DFT results

K2AuBS4 (space group I4/mcm), no spin | DFT-r2SCAN | enthalpy of formation -0.82 eV/atom
ZrTa2B4 (space group Immm) | DFT-PBE | enthalpy of formation -0.89 eV/atom
La3Ir2Pt (space group #167) | DFT-r2SCAN | enthalpy of formation -0.97 eV/atom
LaAlSn (space group I41md) | DFT-r2SCAN | enthalpy of formation -0.69 eV/atom
Cs2PbPdCl6 (space group #139), spin-unpolarized | r²SCAN+rVV10 | enthalpy of formation -1.58 eV/atom
cryolithionite (Na3Li3Al2F12) | DFT-r2SCAN | enthalpy of formation -3.45 eV/atom
Ti2S3Se (space group #8), two-dimensional crystal, 1 ML | PBE+rVV10L (remark: doubtful: it includes the strain energy of another functional's geometry) | enthalpy of formation -1.12 eV/atom
Cs2CaMgF6 (space group #225) | DFT-HSE06 | enthalpy of formation -3.45 eV/atom
La2NiFeO6 (space group C2/m) | DFT-r2SCAN | enthalpy of formation -2.63 eV/atom
TaNbN2 (space group #187), (1+1) SL | revPBE (remark: doubtful: it includes the strain energy of another functional's geometry) | enthalpy of formation -1.21 eV/atom
KHCO3 (potassium acid carbonate) (space group #14) | r²SCAN+rVV10 | enthalpy of formation -1.66 eV/atom; vs measured: formation enthalpy -963 kJ/mol (298 K)
MgZn3Se4 (space group #121) | PBE+D3(BJ) (remark: doubtful: it includes the strain energy of another functional's geometry) | enthalpy of formation -0.79 eV/atom